LiMgPtSn (space group F-43m)
functional: PET-OMat-S (machine-learned potential)
unit-cell volume: 272.7 Å³
number of formula units Z: 4

Au2MnSiSe4 (space group I-42m)
functional: r²SCAN
unit-cell volume (16 atoms): 391.1 Å³

BiCl3 (bismuth trichloride) (space group Fddd)
functional: r²SCAN+rVV10
unit-cell volume (64 atoms): 2023 Å³

Cu2O (space group Pn-3m)
functional: rigid-ion Morse (force field)
unit-cell volume: 77.87 Å³
number of formula units Z: 2

Na2IrO3 (sodium iridate) (space group Immm)
functional: r²SCAN
unit-cell volume (12 atoms): 147.5 Å³

AcPdSi (space group P63/mmc)
functional: r²SCAN
unit-cell volume: 145.4 Å³
number of atoms in the cell: 6

Zr4NiSi4 (space group C2/m)
functional: GGA-PBEsol
unit-cell volume: 294.6 Å³
number of formula units Z: 2

CsAgCu2Te2 (space group C2/m)
functional: r²SCAN+rVV10
unit-cell volume (24 atoms): 634.1 Å³

antiperovskite Li3OBr (space group Pm-3m)
functional: r²SCAN
unit-cell volume (5 atoms): 61.75 Å³
volume per atom: 12.35 Å³

HfZr4NbN6 (space group Cm)
functional: r²SCAN
unit-cell volume (24 atoms): 281.9 Å³

Pd5ZnP (space group P4/mmm)
functional: r²SCAN
unit-cell volume (Z = 1): 103.0 Å³

Li2AuIn (space group F-43m)
functional: GGA-PBEsol
unit-cell volume (Z = 4): 266.2 Å³
volume per atom: 16.64 Å³

molysite (iron(III) chloride)
functional: r²SCAN+rVV10
remark: not the ground state
unit-cell volume (hexagonal axes, Z = 6): 545.1 Å³
volume per atom: 22.71 Å³

MgGe3Zn2O6 (space group P3m1)
functional: SevenNet-0 (machine-learned potential)
unit-cell volume: 172.8 Å³
number of formula units Z: 1

TaRh2 (space group Cmcm)
functional: GGA-PBEsol
unit-cell volume: 177.1 Å³
number of atoms in the cell: 12

hcp technetium (space group P63/mmc)
functional: B3LYP
unit-cell volume: 28.98 Å³
number of atoms in the cell: 2

ZnTi6N4 (space group P63/mmc)
functional: r²SCAN
unit-cell volume (22 atoms): 255.0 Å³

antiperovskite Ca3PbO (space group Pm-3m)
functional: GGA-PBEsol
unit-cell volume: 110.9 Å³
number of formula units Z: 1
volume per atom: 22.17 Å³

Ba4TeSe3 (space group R-3m)
functional: PET-OMat-S+D3(BJ) (machine-learned potential)
unit-cell volume (hexagonal axes, 24 atoms): 903.6 Å³

YB3C3 (space group R3m)
functional: GGA-PBEsol
unit-cell volume (hexagonal axes): 201.7 Å³
number of formula units Z: 3

Sr2Co2O5 (space group Pnma)
functional: r²SCAN+U
unit-cell volume: 479.5 Å³
number of formula units Z: 4

Be2ZnP6 (space group P-1)
functional: r²SCAN
unit-cell volume (72 atoms): 1235 Å³
volume per atom: 17.15 Å³

In4Sn (space group C2/m)
functional: GGA-PBE
unit-cell volume: 271.0 Å³
number of atoms in the cell: 10
volume per atom: 27.10 Å³

La4PtPd3 (space group Pmm2)
functional: PET-OMat-S (machine-learned potential)
unit-cell volume (Z = 1): 206.2 Å³